formula  symmetry  theory  result
Th(CN2)2  R-3  r2SCAN  volume of the conventional unit cell (hexagonal axes) 1301 Å³; number of formula units Z 9
MgS₇SeZn₇  P3m1  PBEsol+D3(BJ)  volume of the conventional unit cell (16 atoms) 310.5 Å³
Ga₅LuNi  P4/mmm  r2SCAN  volume of the conventional unit cell 116.0 Å³; number of atoms in the cell 7
beta-germanium telluride  -  PW91  volume of the conventional unit cell (Z = 4) 218.1 Å³
AsBrTe  C2/m  vdW-DF-cx  volume of the conventional unit cell (12 atoms) 332.9 Å³; volume per atom 27.74 Å³
Ga₄Sb₂SeSn  I4̄2m  HSE06  volume of the conventional unit cell (16 atoms) 447.4 Å³
Ba₂HfS₆Ti  Fm3̄m  r2SCAN  volume of the conventional unit cell 944.4 Å³; number of formula units Z 4; volume per atom 23.61 Å³
layered perovskite rubidium tetrafluoromanganate(II)  -  PBEsol  volume of the conventional unit cell 243.7 Å³; number of formula units Z 2